Q: What does PBEsol+DMFT give for AlCoRhNi [Pmmm]?
A: The γel is 32.692 mJ/(mol K²).

Experiment gives NbS2 (phase not stated) a Sommerfeld coefficient of 10.71 mJ/(mol K²).
Q: What does PBEsol+DMFT give for 1T-NbS₂?
A: The γel is 5.226 mJ/(mol K²).

Task: estimate the PBEsol+DMFT result for TiNbWRu [Pmmm].
Answer: γel 6.080 mJ/(mol K²)

Q: What does PBEsol+DMFT give for the (001) facet of YNi₄Sn₆ [I-42m] (4.6 Å film)?
A: The γel is 25.30 mJ/(mol K²).

Q: What does PBEsol+DMFT give for W₂Ti₂S₇Se [P3m1] (+1.5% biaxial strain in the (0001) plane)?
A: The γel is 6.55 mJ/(mol K²).

Task: estimate the PBEsol+DMFT result for V3FeCo4 [I4/mmm].
Answer: γel 30.512 mJ/(mol K²)

Task: estimate the PBEsol+DMFT result for B11 TiAg.
Answer: γel 1.850 mJ/(mol K²)

Task: estimate the PBEsol+DMFT result for CrNi₅ [Cmmm].
Answer: γel 43.608 mJ/(mol K²)

Q: What does PBEsol+DMFT give for VPSe [Immm]?
A: The γel is 9.951 mJ/(mol K²).

Task: estimate the PBEsol+DMFT result for Ni₃In₂Te₂ [C2/m] (+0.5% biaxial strain in the (100) plane).
Answer: γel 8.057 mJ/(mol K²)

Q: What does PBEsol+DMFT give for Co6Ag [C2/m] (on the lattice of Co6Cu)?
A: The γel is 88.20 mJ/(mol K²).

Q: What does PBEsol+DMFT give for GdNi₂B₂C [I4/mmm]?
A: The γel is 6.006 mJ/(mol K²).

Q: What does PBEsol+DMFT give for RuZn2Ga [P63/mmc]?
A: The γel is 3.524 mJ/(mol K²).

Q: What does PBEsol+DMFT give for ZrTi₂Al₄ [I4/mmm]?
A: The γel is 14.420 mJ/(mol K²).

Q: What does PBEsol+DMFT give for TiVFeCo [F-43m]?
A: The γel is 35.292 mJ/(mol K²).

Task: estimate the PBEsol+DMFT result for Sc₃MoSn₂N₂ [P3m1].
Answer: γel 6.768 mJ/(mol K²)

Task: estimate the PBEsol+DMFT result for L12 VPd₃.
Answer: γel 74.44 mJ/(mol K²)

Q: What does PBEsol+DMFT give for TiRu [Cmmm]?
A: The γel is 3.982 mJ/(mol K²).

When VC (Fm-3m) is measured, the Sommerfeld coefficient is 3.14 mJ/(mol K²) (nearly stoichiometric, composition closest to 1:1).
Task: estimate the PBEsol+DMFT result for VC [Cmcm].
Answer: γel 2.848 mJ/(mol K²)

Q: What does PBEsol+DMFT give for Ag3CoAl4 [P4/mmm]?
A: The γel is 10.368 mJ/(mol K²).

Q: What does PBEsol+DMFT give for HfNiBi [F-43m]?
A: The γel is 3.969 mJ/(mol K²).

Q: What does PBEsol+DMFT give for ZrCo₂Sb [P6₃/mmc]?
A: The γel is 12.296 mJ/(mol K²).

Task: estimate the PBEsol+DMFT result for FePSe [Pmn21].
Answer: γel 24.192 mJ/(mol K²)

Task: estimate the PBEsol+DMFT result for the (100) facet of YNiP₂ [I-4m2] (3.8 Å film).
Answer: γel 4.708 mJ/(mol K²)